Within r²SCAN, ZrNbW14 (Cmmm) is found to have a unit cell volume (32 atoms) of 521.3 Å³ and a volume per atom of 16.29 Å³.

WRb2I6 (#225) was studied in rev-vdW-DF2, where its unit cell volume equals 1396 Å³ and its number of atoms in the cell equals 36.

Within r²SCAN+U+rVV10, VMnNaBr6 (#5) is found to have a conventional cell volume (Z = 2) of 496.3 Å³ and a volume per atom of 27.57 Å³.

chalcopyrite Ga0.5In0.5As was studied in LDA, where its conventional cell volume (16 atoms) equals 396.4 Å³.

C14H20N2O3S (#2) was studied in r²SCAN+rVV10, where its unit-cell volume equals 714.4 Å³, its number of atoms in the cell equals 80 and its volume per atom equals 8.930 Å³.

half-Heusler LiMgP (F-43m) was studied in SCAN, where its cell volume V (Z = 4) equals 212.9 Å³.

AlBAs2 (#187) was studied in PBE+D3(BJ), where its cell volume V (4 atoms) equals 89.55 Å³.

Within r²SCAN, GaCl3 (C2/m) is found to have a unit-cell volume of 496.6 Å³ and a number of atoms in the cell of 16.

Tl (#194) was studied in GGA-PBE, where its unit cell volume equals 63.01 Å³ and its number of atoms in the cell equals 2.

Within LDA, chalcopyrite ZnGeP2 (#122) is found to have a unit-cell volume of 306.7 Å³ and a number of formula units Z of 4.

Within HSE, GaTl2CsF6 (#11) is found to have a cell volume (20 atoms) of 394.4 Å³.

CuNiCo2 (#139) was studied in SCAN, where its unit cell volume (8 atoms) equals 85.94 Å³.

Within GGA-PBEsol, Zn2Ag4Ge (#65) is found to have a volume of the unit cell (Z = 2) of 235.4 Å³.

Bi4Ag2Ba3 (#12) was studied in r²SCAN, where its cell volume V equals 646.8 Å³ and its number of atoms in the cell equals 18.

Within GGA-PBEsol, Co3Ba2P3 (#71) is found to have a cell volume V of 610.5 Å³ and a number of atoms in the cell of 32.

Within GGA-PBEsol, TaNbRu3 (Cmcm) is found to have a cell volume of 306.1 Å³, a number of atoms in the cell of 20 and a volume per atom of 15.31 Å³.